Mg2W3O8 [P63mc]
functional: DFT (r2SCAN)
total spin moment: 0.00 μB per formula unit

BiPd2LaSb [No. 129]
functional: DFT (r2SCAN)
total spin moment: 0.00 μB per formula unit

AuBi4Te3 [No. 166]
functional: r²SCAN+rVV10
total spin moment: 0.00 μB per formula unit

IrVHf [No. 63]
functional: DFT (r2SCAN)
remark: the magnetic order is undecided
total spin moment: 0.00 μB per formula unit

In5YLa6 [No. 65]
functional: DFT (r2SCAN)
total spin moment: 1.58 μB per formula unit

PuRh2 [Fd-3m]
functional: HSEsol
total spin moment: 4.90 μB per formula unit

Cs2SbICl6 [No. 225]
functional: r²SCAN+rVV10
total spin moment: 0.00 μB per formula unit

Sn3Ca2O8 [No. 166]
functional: r²SCAN+rVV10
total spin moment: 0.00 μB per formula unit

CaBe5P4 [P21/c]
functional: DFT (r2SCAN)
total spin moment: 0.00 μB per formula unit

Al2Co3Mn [No. 164]
functional: PBEsol+SOC
remark: other calculations of this phase find no net moment
total spin moment: 4.10 μB per formula unit

GaDy [No. 63]
functional: r²SCAN+rVV10
remark: 4f moments left out
total spin moment: 0.2 μB per formula unit

TiMn5La3O14 [No. 150]
functional: PBE+U
remark: another spin order may be lower
total spin moment: 20.0 μB per formula unit

YKC8O8 [No. 124]
functional: DFT (r2SCAN)
total spin moment: 0.00 μB per formula unit

MoTaSeTe3 [P3m1]
functional: hybrid DFT (HSE06)
remark: another spin order may be lower
total spin moment: 0.87 μB per formula unit

TlTcKH9 [No. 146]
functional: DFT (r2SCAN)
total spin moment: 0.00 μB per formula unit

uvarovite (Cr2Ca3Si3O12)
functional: BLYP
remark: in its own antiferromagnetic order
total spin moment: 0.00 μB per formula unit

TaMnO3F [No. 12]
functional: r²SCAN+U
total spin moment: 2.50 μB per formula unit

OsIn36Te17Se18 [No. 8]
functional: r²SCAN+rVV10
total spin moment: 0.00 μB per formula unit

AuCu7 [No. 225]
functional: DFT (r2SCAN)
total spin moment: 0.00 μB per formula unit

Bi2Ta2O [No. 139]
functional: r²SCAN+rVV10
total spin moment: 0.00 μB per formula unit

Ba2V3RuAs4 [C2/m]
functional: DFT (r2SCAN)
total spin moment: 0.00 μB per formula unit

L12 TiCo3 [Pm-3m]
functional: LAK
remark: doubtful
total spin moment: 2.83 μB per formula unit

Ni3PtFeCu [No. 99]
functional: BEEF-vdW
remark: another spin order may be lower
total spin moment: 4.55 μB per formula unit

Y3NTe3 [No. 14]
functional: DFT (r2SCAN)
total spin moment: 0.00 μB per formula unit